First-principles data

Rb2CrI4 (space group Cmce) by r2SCAN+rVV10 -> unit cell volume 1156 Å³, number of formula units Z 4
TiSeTe (space group P-3m1) by rVV10 -> unit cell volume (6 atoms) 150.3 Å³, volume per atom 25.04 Å³
LuBiO4 (space group C2/c) by PBEsol -> unit cell volume (24 atoms) 302.8 Å³
Y3O4I (space group P4/mmm) by OFR2 -> unit cell volume 140.1 Å³, number of formula units Z 1
PtAl2 (space group P-3m1) by r2SCAN -> unit cell volume 45.95 Å³, number of atoms in the cell 3
BaPbSr2Hf4O12 (space group I4/mmm) by PBE -> unit cell volume (40 atoms) 579.3 Å³, volume per atom 14.48 Å³
WMoN (space group P4/nmm) by WC -> unit cell volume 71.45 Å³, number of atoms in the cell 6, volume per atom 11.91 Å³
GaSBr (space group Pmmn) by rev-vdW-DF2 -> unit cell volume 138.0 Å³, number of formula units Z 2